{"compound": "PbSn2ZnSe4", "space_group": "Cm", "method": "r2SCAN", "mean Se NN distance [Å]": 2.534}